First-principles data

With r²SCAN+U, we obtain for Mn2Cr5O12 [Cc] a total magnetization per formula unit of 20.00 μB.
With r2SCAN, we obtain for Zn3Ge7P6 [I-43m] a total magnetization per formula unit of 0.00 μB.
With PBE+U, we obtain for VSO3F [P21/c] (remark: another spin order may be lower) a total magnetization per formula unit of 2.00 μB.
Calculations on YNi4As2 [P42/mnm] with r2SCAN yield a total magnetization per formula unit of 0.00 μB.
Calculations on CoAg3 [Cmmm] with PBEsol (remark: another spin order may be lower) yield a total magnetization per formula unit of 1.66 μB.
Calculations on CuBS2 [P21/c] with PBE yield a total magnetization per formula unit of 0.00 μB.
With r²SCAN+rVV10, we obtain for Ge2Si [P42/ncm] a total magnetization per formula unit of 0.00 μB.
Calculations on LuScPd [C2/m] with r2SCAN yield a total magnetization per formula unit of 0.00 μB.